First-principles data

NdPt2Si2 [I4/mmm] by PBEsol => unit cell volume (10 atoms) 171.2 Å³, volume per atom 17.12 Å³
Rb2ScGaCl6 [Fm-3m] by r2SCAN+rVV10 => conventional cell volume 1178 Å³, number of atoms in the cell 40, volume per atom 29.44 Å³
Ba3Nb6Si4O26 [P31m] by r2SCAN => unit cell volume 551.9 Å³, number of formula units Z 1
BaRu2BGe2 [P4/mmm] by PBEsol => unit-cell volume (Z = 1) 106.5 Å³
Ni3P2 [C2/m] by r2SCAN => volume of the unit cell 116.9 Å³, number of formula units Z 2
TiVO4 [Pma2] by HSE06 => volume of the conventional unit cell (Z = 2) 133.7 Å³, volume per atom 11.14 Å³
SrCuO [Cmcm] by r2SCAN => conventional cell volume 2399 Å³, number of formula units Z 52
Sr2Au4Zn3Ga [P-4m2] by r2SCAN => unit cell volume 213.0 Å³, number of atoms in the cell 10
ZrTiGe2Te2 [P4mm] by rMS-RPBEl => volume of the conventional unit cell 122.3 Å³, number of atoms in the cell 6, volume per atom 20.39 Å³
Ca2Pt6As [C2/m] by r2SCAN => unit-cell volume (18 atoms) 324.9 Å³, volume per atom 18.05 Å³
Sr27Se20S6 [Fm-3m] by r2SCANh => cell volume (Z = 4) 6504 Å³
Pd6Ag2Ge [P-62m] by r2SCAN => unit cell volume 139.5 Å³, number of atoms in the cell 9, volume per atom 15.50 Å³
La5ScZn4 [P4/mmm] by r2SCAN => conventional cell volume (10 atoms) 274.4 Å³, volume per atom 27.44 Å³
AlIn3SbN3 [R3m] by PBEsol => volume of the unit cell (hexagonal axes, 24 atoms) 428.9 Å³
Sn4SSe2Te [I-4m2] by PBEsol => cell volume 432.2 Å³, number of formula units Z 2
Sc4ZrN2 [P6_3/mmc] by r2SCAN => volume of the unit cell 471.8 Å³, number of atoms in the cell 28
CaVNiSb2 [F222] by PBEsol => unit cell volume 422.4 Å³, number of atoms in the cell 20, volume per atom 21.12 Å³
FeO2 [C2/m] by r2SCAN => cell volume 66.66 Å³, number of atoms in the cell 6
rock-salt YbS [Fm-3m] by PBE (remark: doubtful) => volume of the unit cell 173.9 Å³, number of formula units Z 4
Rb2CaH4 [I4/mmm] by r2SCAN+rVV10 => cell volume (Z = 2) 290.9 Å³, volume per atom 20.78 Å³
Mo2SSe3 [P2_1/m] by PET-OMAD-S+D3(BJ) (machine-learned potential) => volume of the conventional unit cell (12 atoms) 217.6 Å³
ZrTiB4 [Immm] by PBE => unit cell volume (12 atoms) 113.9 Å³
BaPbRu2O6 [P4/nbm] by SevenNet-l3i5 (machine-learned potential) => unit-cell volume (20 atoms) 261.2 Å³
BiInS3 [P21/m] by PBEsol => unit cell volume (Z = 2) 247.7 Å³